Calculated properties

formula	space group	system	theory	result
PdNiSb	P4/nmm	-	r2SCAN meta-GGA	plasma frequency 5.55 eV; rms Fermi velocity 5.42 ×10⁵ m/s; resistivity times mean free path 9.38 ×10⁻¹⁶ Ω m²; lowest plasma frequency 4.09 eV; highest plasma frequency 6.15 eV; resistivity times mean free path along best axis 8.02 ×10⁻¹⁶ Ω m²
MnGeBr₄	C2/m	-	r²SCAN+U+rVV10	energy above hull 10 meV/atom; density 4.40 g/cm³
Sn₂Si₅C₆Ge	P1	neutral germanium-on-silicon antisite (site 3 of 5), 28-atom supercell, referenced to the pure elements	GGA-PBEsol	formation energy 0.82 eV
K₂HAsO₄·6H₂O	Cc	-	r²SCAN shifted to the HSE06 gap	refractive index at 589 nm (at 46° from c) 1.48; refractive index at 589 nm (along b) 1.49; refractive index at 589 nm (at 41° from a) 1.49